Calculated properties

formula, space group, theory, remark, result
NaBaAlH6, F-43m, r²SCAN, -, total spin moment per formula unit 0.00 μB
Na2NpO3, C2/m, r²SCAN+U, -, net moment 3.0 μB/formula unit
Pd2YO4, I41/a, r²SCAN, -, total spin moment per formula unit 0.00 μB
AuNi6Ir, P4/mmm, GGA-PBEsol, another spin order may be lower, net magnetic moment 2.71 μB per formula unit
NiAs-type nickel bismuthide, -, GGA-PBEsol, -, net moment 0.00 μB/formula unit
Mn2PdAgAs2, P-4m2, GGA-PBE, not the ground state, total magnetic moment 8.32 μB per formula unit
spinel manganese ferrite, Fd-3m, HSE, -, magnetic moment 5.00 μB/formula unit
MnMo4SiB2, I4/mcm, r²SCAN, -, magnetic moment 0.00 μB/formula unit
double perovskite ReBa2LiO6, -, r²SCAN, -, magnetic moment 0.00 μB/formula unit
Ta2Ti3N6, I-4m2, r²SCAN, -, total spin moment 0.00 μB per formula unit
IrNiMg, Imma, r²SCAN+rVV10, -, total magnetic moment per formula unit 0.00 μB
VZr2HfO8, C222, GGA-PBEsol, another spin order may be lower, net magnetic moment 1.00 μB/formula unit